Q: What does r2SCAN+U give for SrCuF₄ (space group I4/mcm, No. 140)?
A: The volume of the unit cell is 338.9 Å³ and the number of formula units Z is 4.

Q: What does PBEsol give for YAuAl₂ (space group Cmcm, No. 63)?
A: The unit-cell volume is 303.5 Å³, the number of formula units Z is 4 and the volume per atom is 18.97 Å³.

Task: estimate the PET-OMat-S (machine-learned potential) result for FeNi₃Si₈ (space group Cmmm, No. 65).
Answer: unit cell volume (Z = 2) 313.9 Å³

Task: estimate the r²SCAN result for La₅Zn₅Ga₂ (space group C2/m, No. 12).
Answer: cell volume 613.4 Å³ and number of atoms in the cell 24

Task: estimate the SCAN result for SrMgZn₂Ge₂ (space group P-3m1, No. 164).
Answer: conventional cell volume 121.7 Å³, number of atoms in the cell 6 and volume per atom 20.29 Å³

Q: What does HSE06+D3 give for H4GeNCl3 (space group R3)?
A: The unit-cell volume (hexagonal axes, Z = 3) is 493.8 Å³ and the volume per atom is 18.29 Å³.

Task: estimate the PBEsol result for FePd₄Co₂Pt₂ (space group C2/m, No. 12).
Answer: volume of the conventional unit cell (18 atoms) 245.0 Å³ and volume per atom 13.61 Å³

Task: estimate the r²SCAN result for Ti4WC5 (space group P63/mmc).
Answer: unit cell volume 202.4 Å³ and number of atoms in the cell 20